With rVV10, we obtain for C5H3ClN2O2 [P1] (at 2 GPa) a lowest zone-centre optic mode frequency (negative when imaginary) of 74.15 1/cm.
With PET-OMAD-S (machine-learned potential), we obtain for tetragonal MgNa2SiSe4 [I-42m] (constrained to the MgAg2SiSe4 lattice) a lowest zone-centre optic mode frequency (negative when imaginary) of 19.78 1/cm.
Calculations on monoclinic CsSnFBr2 [P21/m] (under an applied pressure of 3 GPa) with GGA-PBEsol yield a lowest zone-centre optic mode frequency (negative when imaginary) of 42.20 1/cm.
With GGA-PBEsol, we obtain for gamma′-trinickel aluminide ((110) biaxial strain, ε = +1.2%) a lowest zone-centre optic mode frequency (negative when imaginary) of 205.3 1/cm.
With HSE, we obtain for tetragonal ordered NaIn0.5Ga0.5Se2 [I-42m] a lowest zone-centre optic mode frequency (negative when imaginary) of 55.77 1/cm.
With r²SCAN, we obtain for tetragonal Ga2AlBSb4 [P-42m] a lowest zone-centre optic mode frequency (negative when imaginary) of 62.27 1/cm.
With GGA-PBEsol, we obtain for tetragonal BaSrZnN2 [I4mm] a lowest zone-centre optic mode frequency (negative when imaginary) of 92.47 1/cm, an isotropic average of the lattice thermal conductivity tensor at room temperature of 2.357 W m-1 K-1, a basal-plane (⊥ c) lattice thermal conductivity at room temperature of 2.247 W m-1 K-1, a c-axis lattice thermal conductivity at room temperature of 2.579 W m-1 K-1 and an average κL at room temperature (isotopically pure) of 2.373 W m-1 K-1.
With WC, we obtain for rhombohedral ordered Ba0.5Ca0.5S [R-3m] ((0001) in-plane biaxial strain of +1.6%, no out-of-plane cell relaxation) a lowest zone-centre optic mode frequency (negative when imaginary) of 105.5 1/cm.
Calculations on MgCd3Te4 [P3m1] (+1% uniaxial strain along [1-100]) with HSE yield a lowest zone-centre optic mode frequency (negative when imaginary) of 25.18 1/cm.
Calculations on trigonal CaRuNiO6 [P312] with r²SCAN yield a lowest zone-centre optic mode frequency (negative when imaginary) of -49.65 1/cm.
Calculations on WZ indium monoarsenide with GGA-PBEsol yield a lowest zone-centre optic mode frequency (negative when imaginary) of 38.33 1/cm.
Calculations on PdAuIn2 [P-3m1] (+3% biaxial strain in the (0001) plane) with PET-OMat-S (machine-learned potential) yield a lowest zone-centre optic mode frequency (negative when imaginary) of 67.51 1/cm.
Calculations on Pt5Ge [C2/m] with r²SCAN yield a lowest zone-centre optic mode frequency (negative when imaginary) of 18.43 1/cm.
Calculations on cubic magnesium hexafluorostannate (MgSnF6) [Fm-3m] with GGA-PBEsol yield a lowest zone-centre optic mode frequency (negative when imaginary) of -39.29 1/cm, a direction-averaged optical dielectric constant of 1.942, a directionally averaged long-wavelength refractive index of 1.394 and a ne − no of 0.000.
Calculations on tetragonal Ti8Cr [I4/mmm] with GGA-PBEsol yield a lowest zone-centre optic mode frequency (negative when imaginary) of -86.71 1/cm.
Calculations on tetragonal indium(II) oxide (InO) [I4/mmm] with GGA-PBEsol yield a lowest zone-centre optic mode frequency (negative when imaginary) of 131.2 1/cm, an isotropic average of the lattice thermal conductivity tensor at room temperature of 22.39 W m-1 K-1, a basal-plane (⊥ c) lattice thermal conductivity at room temperature of 24.18 W m-1 K-1, a c-axis lattice thermal conductivity at room temperature of 18.81 W m-1 K-1 and an average κL at room temperature (isotopically pure) of 22.42 W m-1 K-1.
Calculations on orthorhombic Ag2PtI3Br [Amm2] with LDA yield a lowest zone-centre optic mode frequency (negative when imaginary) of -63.86 1/cm.
With rVV10, we obtain for rhombohedral VSn2S3Se3 [R3] ((0001) biaxial strain, ε = +1.2%) a lowest zone-centre optic mode frequency (negative when imaginary) of 50.49 1/cm.
Calculations on orthorhombic Hf2CrN3 [Immm] ((001) biaxial strain, ε = -1.5%) with r²SCAN yield a lowest zone-centre optic mode frequency (negative when imaginary) of 133.8 1/cm.
With LDA, we obtain for tetragonal TaVRu2 [P4/mmm] a lowest zone-centre optic mode frequency (negative when imaginary) of 101.3 1/cm.
Calculations on tetragonal BeCu2SiS4 [I-42m] ((100) biaxial strain, ε = +1%) with r2SCAN+D4 yield a lowest zone-centre optic mode frequency (negative when imaginary) of 110.0 1/cm, a direction-averaged optical dielectric constant of 6.598 and a directionally averaged long-wavelength refractive index of 2.569.
Calculations on cubic V7Ni [Im-3m] with GGA-PBEsol yield a lowest zone-centre optic mode frequency (negative when imaginary) of 137.1 1/cm.
Calculations on Rh2PtCu3 [Amm2] (+6.75% shear strain between [100] and [010]) with PET-MAD-S 1.6 (machine-learned potential) yield a lowest zone-centre optic mode frequency (negative when imaginary) of 110.7 1/cm.
With GGA-PBEsol, we obtain for tetragonal K2NaNbO8 [I-42m] a lowest zone-centre optic mode frequency (negative when imaginary) of 43.78 1/cm, a direction-averaged optical dielectric constant of 2.865, a directionally averaged long-wavelength refractive index of 1.693 and a ne − no of -0.012.
Calculations on trigonal Rh3Ag2Sb [P-3m1] ((0001) biaxial strain, ε = -2.4%) with r²SCAN yield a lowest zone-centre optic mode frequency (negative when imaginary) of 85.38 1/cm.
With r²SCAN, we obtain for trigonal CsKZrF6 [P312] ((10-10) in-plane biaxial strain of -4.5%, no out-of-plane cell relaxation) a lowest zone-centre optic mode frequency (negative when imaginary) of -49.16 1/cm, a direction-averaged optical dielectric constant of 1.960 and a directionally averaged long-wavelength refractive index of 1.400.
Calculations on orthorhombic Ti3WPd2 [Cmmm] (under an applied pressure of 4.5 GPa) with EAM (force field) (remark: doubtful: it relaxed to a cell whose proportions differ from the given one's by over 8%) yield a lowest zone-centre optic mode frequency (negative when imaginary) of 37.60 1/cm.
With MACE-MPA-0 (machine-learned potential), we obtain for trigonal PbAl2ZrO6 [P-3m1] a lowest zone-centre optic mode frequency (negative when imaginary) of 55.94 1/cm.
Calculations on trigonal ordered W0.75Mo0.25STe [P3m1] ((0001) biaxial strain, ε = -1%) with PET-OMAD-S+D3(BJ) (machine-learned potential) yield a lowest zone-centre optic mode frequency (negative when imaginary) of 20.58 1/cm.
With r²SCAN, we obtain for LuNbO4 [Cmc21] a lowest zone-centre optic mode frequency (negative when imaginary) of 70.74 1/cm, a direction-averaged optical dielectric constant of 4.712 and a directionally averaged long-wavelength refractive index of 2.171.
With r²SCAN, we obtain for tetragonal LaIrAs [I41md] ((100) biaxial strain, ε = -2%) a lowest zone-centre optic mode frequency (negative when imaginary) of 52.79 1/cm.
With r²SCAN, we obtain for tetragonal Ba2MgF6 [I4/mmm] ((001) in-plane biaxial strain of +1.5%, no out-of-plane cell relaxation) a lowest zone-centre optic mode frequency (negative when imaginary) of 74.34 1/cm, a direction-averaged optical dielectric constant of 2.372, a directionally averaged long-wavelength refractive index of 1.540 and a ne − no of -0.012.